At the hybrid DFT (HSE06) level, lithium metaborate (space group I-42d) shows a conventional cell volume of 113.6 Å³ and a number of atoms in the cell of 16.

According to PW91, SiPb (space group I-4m2) has a cell volume V (Z = 2) of 98.56 Å³ and a volume per atom of 24.64 Å³.

According to DFT (r2SCAN), germania (space group R32) has a conventional cell volume (hexagonal axes) of 508.7 Å³ and a number of atoms in the cell of 27.

At the PET-MAD-S 1.6 (machine-learned potential) level, RaAgSF (space group P4/nmm) shows a cell volume V of 184.5 Å³ and a number of formula units Z of 2.

At the DFT-LDA level, Rb2ZrClI4Br (space group I4mm) shows a unit cell volume of 636.2 Å³ and a number of formula units Z of 2.

According to r²SCAN+rVV10, bismuth (space group Pmmn) has a cell volume (12 atoms) of 416.8 Å³.

At the DFT (r2SCAN) level, ZrOs (space group Pm-3m) shows a cell volume V of 35.06 Å³ and a number of formula units Z of 1.

At the SevenNet-0 (machine-learned potential) level, La2Pd2AlGa3Ge2 (space group C2) shows a unit-cell volume of 404.3 Å³ and a number of formula units Z of 2.

According to DFT (r2SCAN), lanthanum scandate (space group R3c) has a conventional cell volume (hexagonal axes, 30 atoms) of 402.7 Å³ and a volume per atom of 13.42 Å³.

At the MS1 level, Nb3Sb (space group Pm-3n) shows a volume of the conventional unit cell of 145.6 Å³ and a number of atoms in the cell of 8.

According to r²SCAN+rVV10, PbSe (space group P63/mmc) has a volume of the conventional unit cell (Z = 2) of 141.5 Å³.

According to DFT (r2SCAN), RuAl3 (space group P6_3/mmc) has a unit cell volume (8 atoms) of 121.8 Å³ and a volume per atom of 15.22 Å³.

At the DFT (r2SCAN) level, CrRe3B2 (space group Fmm2) shows a unit cell volume (Z = 4) of 265.0 Å³.

At the DFT (PBEsol) level, In6Sn (space group R-3) shows a unit cell volume (hexagonal axes, 21 atoms) of 544.3 Å³.

At the DFT (r2SCAN) level, zinc indate (space group Pnma) shows a cell volume (Z = 4) of 362.0 Å³ and a volume per atom of 12.93 Å³.

At the DFT (PBE) level, hafnium silicate (space group C2) shows a unit-cell volume (24 atoms) of 554.3 Å³.

According to DFT (PBE), zinc-blende ZnS has a cell volume V (8 atoms) of 161.4 Å³.

At the PET-OMat-S (machine-learned potential) level, Cr3Pt (space group P6_3/mmc) shows a cell volume (Z = 2) of 102.1 Å³.

According to DFT (r2SCAN), inverse tetragonal Heusler Mn2PtSn has a cell volume (8 atoms) of 131.9 Å³.

At the DFT (r2SCAN) level, Zn2Hg2SeTe3 (space group Pmm2) shows a volume of the conventional unit cell of 242.4 Å³ and a number of formula units Z of 1.

At the BLYP level, BaAg2MoS4 (space group I222) (remark: not the ground state) shows a cell volume (16 atoms) of 436.4 Å³.

According to RPBE, indium(III) chloride (space group C2/m) has a unit cell volume of 571.7 Å³ and a number of formula units Z of 4.

At the DFT (r2SCAN) level, GaAl2NAs2 (space group Cm) shows a unit cell volume (Z = 2) of 225.1 Å³.

At the r²SCAN+rVV10 level, Li2Ag4Ca3Mg3F18 (space group P4/mbm) shows a unit cell volume (60 atoms) of 713.4 Å³.